Simulation summary

CaBeGe (space group P-6m2) / GGA-PBEsol / total spin moment 0.00 μB/formula unit
Fe7O10 (space group C2/m) / r2SCAN meta-GGA / total spin moment 0.00 μB/formula unit
MnPd2Ag (space group I4/mmm) / r2SCAN meta-GGA / total spin moment 0.00 μB/formula unit
eta carbide (Fe2C) / WC / total spin moment 3.03 μB/formula unit
orthorhombic Ni3Sb / r2SCAN meta-GGA / total spin moment 0.00 μB/formula unit
Na2NiO2 (space group I4/mmm) / LAK (remark: not the ground state) / total spin moment 2.0 μB/formula unit
lithium calcium orthosilicate (Li2CaSiO4) (space group I-42m) / BEEF-vdW / total spin moment 0.00 μB/formula unit
La6PtO12 (space group R-3) / r2SCAN meta-GGA / total spin moment 2.00 μB/formula unit
LaMnFePb2 (space group I-4m2) / LAK (remark: not the ground state) / total spin moment 6.85 μB/formula unit
CaMgGe2O6 (space group C2/c) / r2SCAN meta-GGA / total spin moment 0.00 μB/formula unit
LiCd2 (space group I4/mmm) / r2SCAN meta-GGA / total spin moment 0.00 μB/formula unit
orthorhombic TiNiSi (space group Pnma) / r2SCAN meta-GGA / total spin moment 0.00 μB/formula unit
HfTiMn2Cu8Ga4 (space group I4/mmm) / GAM (remark: another spin order may be lower) / total spin moment 8.39 μB/formula unit
Ni3GeB (space group Im-3) / r2SCAN meta-GGA / total spin moment 0.00 μB/formula unit
CrMnSi2 (space group P21) / r2SCAN meta-GGA / total spin moment 2.99 μB/formula unit
Fe2Co3P (space group P-3m1) / r2SCAN meta-GGA / total spin moment 11.37 μB/formula unit
TcOF2 (space group Cc) / r2SCAN+rVV10 / total spin moment 0.00 μB/formula unit
Hf2MnFe3 (space group R-3m) / GGA-PBEsol / total spin moment 5.35 μB/formula unit
TlCa3InTe4 (space group P4/nmm) / r2SCAN meta-GGA / total spin moment 0.00 μB/formula unit
chalcopyrite CuInS2 (space group I-42d) / HSE06 hybrid DFT / total spin moment 0.00 μB/formula unit
Cr2FePd2 (space group Cmcm) / GGA-PBEsol (remark: another spin order may be lower) / total spin moment 3.26 μB/formula unit
YUBi2 (space group P4/mmm) / HSE06 hybrid DFT (remark: another spin order may be lower) / total spin moment 2.81 μB/formula unit
Fe2CoPd (space group P4/mmm) / GGA-PBEsol (remark: another spin order may be lower) / total spin moment 7.37 μB/formula unit
NpRh2Cu (space group P4/mmm) / r2SCAN meta-GGA / total spin moment 0.00 μB/formula unit
Lu2BiO3F3 (space group Cm) / HSE06 hybrid DFT / total spin moment 0.00 μB/formula unit
MgMnP (space group P4/nmm) / DFT-LDA (remark: other calculations of this phase find no net moment) / total spin moment 2.09 μB/formula unit
CuMg2AlS4 (space group Pmn21) / r2SCAN meta-GGA / total spin moment 0.00 μB/formula unit
KNa8Tl4 (space group I4/mmm) / r2SCAN meta-GGA / total spin moment 0.00 μB/formula unit
Bi2Al4O9 (space group Pbam) / HSE06 hybrid DFT / total spin moment 0.00 μB/formula unit
Nb2Fe3Al (space group P4/mmm) / DFT-LDA (remark: another spin order may be lower) / total spin moment 0.89 μB/formula unit
Na16Al8Ta5Nb3O40 (space group P1) / r2SCAN meta-GGA / total spin moment 0.00 μB/formula unit
full-Heusler Pd2HfGa / revTPSS / total spin moment 0.00 μB/formula unit